{"compound": "CrAt3", "space_group": "R-3, no. 148", "method": "r²SCAN+rVV10 shifted to the HSE06 gap", "theoretical E_onset − Eg [eV]": 0.24, "threshold energy for direct absorption of 10 per micrometer [eV]": 1.69, "α_dir(589 nm) [per μm]": 35, "theoretical maximum power conversion efficiency of a 0.5 μm thick solar cell from direct absorption [%]": 25.8}
{"compound": "LiGa(SeO4)2", "space_group": "C2/m, no. 12", "method": "r2SCAN", "minimum Se–O interatomic distance [angstrom]": 1.60, "minimum Ga–O interatomic distance [angstrom]": 1.93, "minimum Li–O interatomic distance [angstrom]": 1.98}